{"formula": "Zn4Zr9O3", "sg": "P63/mmc, hexagonal", "xc": "DFT (r2SCAN)", "⟨V_Bader⟩(Zr) [Å³]": 17.9, "⟨V_Bader⟩(Zn) [Å³]": 18.1, "⟨V_Bader⟩(O) [Å³]": 10.4}
{"formula": "BiAg2AsSe4", "sg": "Imma, orthorhombic", "xc": "DFT (PBEsol)", "calculated bandgap energy [eV]": 0.0}
{"formula": "Rb3MgBr5", "sg": "I4/mcm", "xc": "r2SCAN+rVV10", "Rb 4p electron count per atom (filled states)": 6.0, "DOS-weighted average of E − E_VBM over occupied Rb 4p states [eV]": -9.45, "Br 4p electron count per atom (filled states)": 5.8, "DOS-weighted average of E − E_VBM over occupied Br 4p states [eV]": -1.43}
{"formula": "MgCd2WN4", "sg": "I-42m", "xc": "WC", "V/N [A^3/atom]": 15}
{"formula": "MnBa2Te3", "sg": "Pnma, orthorhombic", "xc": "r2SCAN+rVV10", "EFG V_zz (Mn) [×10²¹ V/m²]": -1.10, "(V_xx − V_yy)/V_zz at the Mn site": 0.36, "size of the Mn NMR quadrupolar coupling C_Q [MHz]": 8.77, "highest Mn NQR frequency [MHz]": 2.57}
{"formula": "C16H10AgF6N4O2Sb", "sg": "P-1, triclinic", "xc": "hybrid DFT (HSE06)", "calculated bandgap energy [eV]": 3.9}
{"formula": "ScCaAsF2", "sg": "P3m1, trigonal", "xc": "HSEsol", "total magnetic moment per atom [Bohr magnetons per atom]": 0.0}
{"formula": "VFe2Br8", "sg": "C2/m, monoclinic", "xc": "r2SCAN+U+rVV10", "ΔH_f [eV/atom]": -0.8}
{"formula": "LaCaAsS", "sg": "R3m, rhombohedral", "xc": "r2SCAN+rVV10", "second-order elastic constant C11 [GPa]": 116, "second-order elastic constant C12 [GPa]": 34.9, "second-order elastic constant C13 [GPa]": 40.0, "second-order elastic constant C33 [GPa]": 95.3, "second-order elastic constant C44 [GPa]": 45.5, "second-order elastic constant C14 [GPa]": 9.0}
{"formula": "Ni2BaF6", "sg": "Pnma, orthorhombic", "xc": "hybrid DFT (HSE06)", "remark": "with a line 91% as strong at 305 cm⁻¹", "position of the strongest IR peak (HSE06) [1/cm]": 273}
{"formula": "MgBa2F6", "sg": "P21/c, monoclinic", "xc": "DFT (r2SCAN)", "shortest Mg–F bond length [Å]": 1.96, "shortest Ba–F bond length [Å]": 2.62}
{"formula": "2-manganese tetraphosphide", "xc": "r2SCAN with spin–orbit coupling", "remark": "The undoped crystal's own electrons and holes change the coefficient by 10 μV/K or more up to 10¹⁸ per cm³ at 600 K and up to 10²⁰ at 900 K, and the second set's often at heavier doping and lower temperature too. Those values, of which some even have their sign reversed, hang on the gap, and on giving electrons and holes the same relaxation time. r2SCAN usually makes a gap too narrow. HSE06 gives these bands a gap of 1.52 eV", "relaxation-time-normalized conductivity at 300 K (undoped, third-highest principal value) [×10¹⁸ per Ω m s]": 6e-06, "relaxation-time-normalized conductivity at 600 K (undoped, third-highest principal value) [×10¹⁸ per Ω m s]": 0.011, "relaxation-time-normalized conductivity at 900 K (undoped, third-highest principal value) [×10¹⁸ per Ω m s]": 0.21}
{"formula": "NiMg2Sc2", "sg": "I4/mmm, tetragonal", "xc": "DFT (r2SCAN)", "remark": "metallic, and in good metals electrons carry most of the heat", "ratio of bulk modulus to shear modulus": 1.84, "v_l [km/s]": 5.63, "transverse speed of sound [km/s]": 3.16, "average sound velocity [km/s]": 3.52, "Debye characteristic temperature [K]": 385, "minimum phonon thermal conductivity [W/(m·K)]": 0.90}
{"formula": "Pt6PdCo5", "sg": "Cmmm, orthorhombic", "xc": "DFT (r2SCAN)", "total magnetic moment per atom [Bohr magnetons per atom]": 1.1}
{"formula": "cerium scandium borate", "sg": "R32, rhombohedral", "case": "(10-11)-oriented surface, 2 O termination above Sc, from the bulk band edges", "xc": "r2SCAN+U", "CBM depth below vacuum [eV]": 3.1}
{"formula": "Sn2AuNi2", "sg": "P3m1, trigonal", "case": "(11-20)-oriented surface, 6.4 Å slab", "xc": "HSE12+SOC", "remark": "doubtful", "density of states N(E) averaged over approximately E_F ± 0.2 eV [states/eV per atom]": 0.356}